Computed values

Ru2Rh3CoAl6 [Pmmm] was studied in r2SCAN, where its unit cell volume equals 155.0 Å³ and its number of atoms in the cell equals 12.
Rb3TbAc2Se6 [C2/m] was studied in r2SCAN+rVV10, where its conventional cell volume equals 817.0 Å³ and its number of atoms in the cell equals 24.
Ca3Cu6Ga5 intermetallic [Immm] was studied in r2SCAN, where its volume of the unit cell (28 atoms) equals 473.2 Å³.
In4P3Sb [Pmm2] was studied in LDA, where its cell volume V equals 215.4 Å³ and its number of formula units Z equals 1.
Within r2SCAN, ZnSbP [P4_12_12] is found to have a volume of the unit cell (24 atoms) of 597.4 Å³ and a volume per atom of 24.89 Å³.
Within r2SCAN+rVV10, Chevrel-phase Mo3Te4 is found to have a cell volume V (hexagonal axes, 42 atoms) of 1074 Å³.
CoZrO3 (cobalt zirconium oxide) [R-3] was studied in MACE-MPA-0 (machine-learned potential), where its unit cell volume (hexagonal axes, Z = 6) equals 362.4 Å³.
cubic niobium nitride was studied in PBEsol (remark: doubtful), where its volume of the conventional unit cell (8 atoms) equals 83.50 Å³.
Within r2SCAN, Pt5Au4 [I4/mmm] is found to have a unit cell volume (Z = 2) of 291.8 Å³.
Sr2Mg3O5 [Immm] was studied in r2SCAN, where its unit cell volume (Z = 2) equals 250.8 Å³ and its volume per atom equals 12.54 Å³.
Within r2SCAN+D3(BJ)-ATM, CsLuRuH6 (cesium lutetium ruthenium hydride) [F-43m] is found to have a unit cell volume (Z = 4) of 443.4 Å³ and a volume per atom of 12.32 Å³.
RbCo2F7 (rubidium cobalt fluoride) [Amm2] was studied in r2SCAN+U, where its unit cell volume (20 atoms) equals 303.6 Å³.
HgMn5S2Te4 [P3m1] was studied in HSE06 (remark: not the ground state), where its volume of the conventional unit cell (Z = 1) equals 356.5 Å³ and its volume per atom equals 29.71 Å³.
Within optB86b-vdW, aurostibite (gold diantimonide) is found to have a cell volume V of 306.7 Å³, a number of formula units Z of 4 and a volume per atom of 25.56 Å³.
SnSiTe3 [P-31m] was studied in r2SCAN+rVV10, where its unit cell volume (Z = 2) equals 314.8 Å³.
Within r2SCAN+D3(BJ), InGaSe3 (indium gallium selenide) [C2/m] is found to have a unit cell volume (20 atoms) of 529.8 Å³.
Within BEEF-vdW, In4Sb3Se [Cmmm] is found to have a unit cell volume (16 atoms) of 466.8 Å³ and a volume per atom of 29.18 Å³.
NaTlCl3 [R3] was studied in r2SCAN+rVV10, where its conventional cell volume (hexagonal axes) equals 819.3 Å³, its number of atoms in the cell equals 30 and its volume per atom equals 27.31 Å³.
Within PBE+U, ScNi2O4 [P-1] is found to have a unit-cell volume of 139.0 Å³, a number of formula units Z of 2 and a volume per atom of 9.930 Å³.
Ti3NbPd2 intermetallic [P4/mmm] was studied in r2SCAN, where its unit cell volume (Z = 1) equals 96.91 Å³.
Within r2SCAN+rVV10, Sc4RuPd2Zn intermetallic [R-3m] is found to have a cell volume V (hexagonal axes, 24 atoms) of 417.6 Å³.
Ti2Pd3 intermetallic [Cmcm] was studied in MEAM (force field), where its volume of the conventional unit cell equals 306.0 Å³ and its number of atoms in the cell equals 20.
Within r2SCAN, BeAl2O4 (beryllium aluminate) [P2_1/m] is found to have a volume of the conventional unit cell (14 atoms) of 144.1 Å³ and a volume per atom of 10.29 Å³.
Within PBEsol, LiCaCd intermetallic [Pnma] is found to have a volume of the unit cell of 297.7 Å³ and a number of atoms in the cell of 12.
Within PBE+D3(BJ), PbO (lead(II) oxide) [P6_3/mmc] is found to have a volume of the unit cell (Z = 2) of 70.06 Å³.
Within r2SCAN+rVV10, Tl2PbMo2O8 [R-3m] is found to have a conventional cell volume (hexagonal axes, 39 atoms) of 665.0 Å³.
Within r2SCAN+rVV10, Cs2N4O3 [R3m] is found to have a unit cell volume (hexagonal axes) of 602.6 Å³, a number of atoms in the cell of 27 and a volume per atom of 22.32 Å³.
Within PBEsol, Ti5Te4 [I4/m] is found to have a unit-cell volume (18 atoms) of 371.5 Å³.
Within r2SCAN, Y6ScIn5 intermetallic [Immm] is found to have a cell volume (24 atoms) of 646.3 Å³.
BeGa2Te4 (beryllium gallium telluride) [I-4] was studied in r2SCAN+rVV10, where its unit cell volume equals 396.3 Å³ and its number of atoms in the cell equals 14.
Within PBE, LiNiO2 (lithium nickel oxide) [I4_1/amd] is found to have a volume of the conventional unit cell (Z = 4) of 133.7 Å³.
double perovskite OsLiBa2O6 was studied in PBEsol, where its unit-cell volume equals 521.4 Å³ and its number of atoms in the cell equals 40.